Simulation summary

Interstitial N in Al3YN4 [Cm, No. 8] was studied in r2SCAN with HSE06 band edges, where its emission FWHM at 300 K for hole capture in charge state -1 equals 0.59 eV. Within r2SCAN with HSE06 band edges, a vacancy on the Al sublattice in AlGa2N3 [Imm2, No. 44] is found to have an emission bandwidth at 300 K for electron capture by a center of charge 0 of 0.39 eV. Within r2SCAN with HSE06 band edges, Mo substituting for vanadium in VMgCuO4 [Cmcm, No. 63] (remark: further charges may be stable) is found to have an emission FWHM at 300 K for hole capture in charge state 0 of 0.48 eV. Within r2SCAN with HSE06 band edges, an O-on-F antisite in V3Sr5O12F [P63/m, No. 176] is found to have an emission bandwidth at 300 K for electron capture by a center of charge 0 of 0.65 eV. Within r2SCAN+rVV10 with HSE06 band edges, Sn substituting for Sb in L-SbOF is found to have an emission bandwidth at 300 K for electron capture by a center of charge 0 of 0.65 eV. Within r2SCAN with HSE06 band edges, Ga on Ti's site in BaTi2F10 [C2/c] (remark: further charges may be stable) is found to have an emission bandwidth at 300 K for electron capture by a center of charge 0 of 0.95 eV. N on O's site in karrooite (MgTi2O5) [Cmcm] (site 8f at 0 0.31 0.06) was studied in r2SCAN with HSE06 band edges, where its emission bandwidth at 300 K for electron capture by a center of charge 0 equals 0.71 eV. Within r2SCAN with HSE06 band edges, a vacancy on the Sr sublattice in PtZnSr3O6 [R-3c, No. 167] (remark: further charges may be stable) is found to have an emission bandwidth at 300 K for electron capture by a center of charge -1 of 0.55 eV. C substituting for P in NaP [P212121, No. 19] (on the 4a site, fractional coordinates 0.11, 0.56, 0.53) was studied in r2SCAN with HSE06 band edges, where its emission FWHM at 300 K for hole capture in charge state -1 equals 0.33 eV. N on O's site in BiPO4 [P21/m] (site 2e at 0.76 0.25 0.32) was studied in r2SCAN with HSE06 band edges, where its emission bandwidth at 300 K for electron capture by a center of charge 0 equals 0.76 eV. Within r2SCAN with HSE06 band edges, vanadium substituting for Pt in PtSm2BaO5 [P4/mbm, No. 127] is found to have an emission FWHM at 300 K for hole capture in charge state 0 of 0.59 eV. Within r2SCAN with HSE06 band edges, Al substituting for Si in wadeite (ZrK2Si3O9) (remark: further charges may be stable) is found to have an emission bandwidth at 300 K for electron capture by a center of charge 0 of 0.84 eV.